Simulation summary

tugtupite (Na₄BeAlSi₄O₁₂Cl)
functional: r²SCAN
field gradient Vzz (Na): -0.60 ×10²¹ V/m²
field gradient's asymmetry (Na): 0.31
quadrupole coupling size (Na): 1.52 MHz
highest NQR line (Na): 0.770 MHz
field gradient Vzz (Be): -0.033 ×10²¹ V/m²
field gradient's asymmetry (Be): 0.00

Cu₂FeZr₃S₈ (R-3m, #166)
functional: r²SCAN
field gradient Vzz (Zr): 2.32 ×10²¹ V/m²
field gradient's asymmetry (Zr): 0.05
quadrupole coupling size (Zr): 9.87 MHz
highest NQR line (Zr): 2.96 MHz

YZn (Cmcm)
functional: r²SCAN
field gradient Vzz (Y): -1.02 ×10²¹ V/m²
field gradient's asymmetry (Y): 0.29
field gradient Vzz (Zn): 6.20 ×10²¹ V/m²
field gradient's asymmetry (Zn): 0.02
quadrupole coupling size (Zn): 18.3 MHz
highest NQR line (Zn): 5.48 MHz

Mg₈Ga₂Ge (C2/m, #12)
functional: r²SCAN
field gradient Vzz (Ga): 4.88 ×10²¹ V/m²
field gradient's asymmetry (Ga): 0.34
quadrupole coupling size (Ga): 20.2 MHz
highest NQR line (Ga): 10.3 MHz
field gradient Vzz (Ge): -4.41 ×10²¹ V/m²
field gradient's asymmetry (Ge): 0.80

YRhAs (Pnma, #62)
functional: r²SCAN
field gradient Vzz (Y): -3.74 ×10²¹ V/m²
field gradient's asymmetry (Y): 0.84
field gradient Vzz (Rh): 4.67 ×10²¹ V/m²
field gradient's asymmetry (Rh): 0.46
field gradient Vzz (As): -5.52 ×10²¹ V/m²
field gradient's asymmetry (As): 0.87

Rh2ZnGa (P4/mmm)
functional: r²SCAN
field gradient Vzz (Rh): -2.45 ×10²¹ V/m²
field gradient's asymmetry (Rh): 0.92
field gradient Vzz (Zn): -0.92 ×10²¹ V/m²
field gradient's asymmetry (Zn): 0.00
quadrupole coupling size (Zn): 2.71 MHz
highest NQR line (Zn): 0.814 MHz

NbNiZn₂ (P4/mmm, #123)
functional: r²SCAN
field gradient Vzz (Nb): 6.26 ×10²¹ V/m²
field gradient's asymmetry (Nb): 0.00
quadrupole coupling size (Nb): 48.5 MHz
highest NQR line (Nb): 8.08 MHz
field gradient Vzz (Ni): 0.77 ×10²¹ V/m²
field gradient's asymmetry (Ni): 0.00

Ta₄Rh₂N (Fd-3m, #227)
functional: r²SCAN
field gradient Vzz (Rh): -1.58 ×10²¹ V/m²
field gradient's asymmetry (Rh): 0.00
field gradient Vzz (N): 0.45 ×10²¹ V/m²
field gradient's asymmetry (N): 0.00
quadrupole coupling size (N): 0.221 MHz
highest NQR line (N): 0.166 MHz

Sr₄RuNbO₈ (Cmmm, #65)
functional: r²SCAN
field gradient Vzz (Ru): -17.5 ×10²¹ V/m²
field gradient's asymmetry (Ru): 0.22
quadrupole coupling size (Ru): 195 MHz
highest NQR line (Ru): 57.8 MHz
field gradient Vzz (Nb): 3.41 ×10²¹ V/m²
field gradient's asymmetry (Nb): 0.19

SrIrZn2 (Cmcm)
functional: r²SCAN
field gradient Vzz (Sr): -7.85 ×10²¹ V/m²
field gradient's asymmetry (Sr): 0.96
quadrupole coupling size (Sr): 57.9 MHz
highest NQR line (Sr): 8.88 MHz
field gradient Vzz (Zn): 6.92 ×10²¹ V/m²
field gradient's asymmetry (Zn): 0.18

PtPb₂ (I4/mcm, #140)
functional: r²SCAN
field gradient Vzz (Pb): 8.03 ×10²¹ V/m²

Ti₁₂PdIn₃ (P4/mmm, #123)
functional: r²SCAN
field gradient Vzz (Pd): 1.36 ×10²¹ V/m²
field gradient's asymmetry (Pd): 0.00
quadrupole coupling size (Pd): 21.7 MHz
highest NQR line (Pd): 6.50 MHz